Simulation summary

At the r2SCAN level, ZrTiMoPt (F-43m) shows an unscreened plasma energy of the conduction electrons of 3.44 eV, a lowest plasmon excitation energy of 14.21 eV, an opaque-surface solar absorptance α_sol of 38 %, a VLT (10 nm film) of 14 % and a mean imaginary part of the interband dielectric function from 800 to 2500 nm of 50.